Computed values

| crystal | symmetry | theory | static permittivity, as AMSET was given it | polar phonon's effective energy [meV] |
|---|---|---|---|---|
| Hf2N2S | No. 71 | phonons at Γ and the response to a field (r2SCAN+rVV10) | 24.8 | 68 |